First-principles data

| Crystal | Space group | Case | Functional | Remark | Charge state stable across the entire band gap [e] |
|---|---|---|---|---|---|
| bixbyite indium oxide | #206 | Zr_In–H_i pair | DFT-HSE06 | shallow levels aren't counted | 2 |